When the potassium cobalt bromide K2CoBr5 (I4mm) is calculated with r2SCAN+U+rVV10, the unit-cell volume is 506.6 Å³, the number of atoms in the cell is 16 and the volume per atom is 31.66 Å³. When Sb3B5N8 (P3m1) is calculated with PBE+D3(BJ), the volume of the conventional unit cell (16 atoms) is 185.4 Å³ and the volume per atom is 11.59 Å³. When HoVO4 (I41/amd) is calculated with r2SCAN, the unit cell volume (24 atoms) is 314.2 Å³. We ran MS-PBEl on YAgOSe (P4/nmm) and found that its unit-cell volume (8 atoms) is 147.3 Å³ and its volume per atom is 18.41 Å³. When intermetallic ReNi7 (Fm-3m) is calculated with LDA (remark: doubtful), the volume of the conventional unit cell (Z = 4) is 339.2 Å³. When the chromium rhenium sulfide CrReS6 (P4/m) is calculated with PBEsol, the unit cell volume (Z = 1) is 151.3 Å³. We ran MACE-MPA-0 (machine-learned potential) on Zr3Hf2O10 (C2/m) and found that its cell volume V (30 atoms) is 336.5 Å³ and its volume per atom is 11.22 Å³. We ran r2SCAN on the titanium niobium carbide TiNbC2 (R-3m) and found that its cell volume V (hexagonal axes) is 128.7 Å³, its number of formula units Z is 3 and its volume per atom is 10.72 Å³.